Compound & Case & Theory & Remark & Vertical defect level above E$_{v}$, charge state 0 to -1 [eV] & Unrelaxed charge transition level, energy below E$_{CBM}$, 0 → -1 in the 0 geometry [eV] \\
\hline
amorphous HfAl2O5 & Nb on Hf's site, mean over sites & HSE06 & this method missed its lab check; a learned potential made the glass; often inside a band & 5.78 & -0.05 \\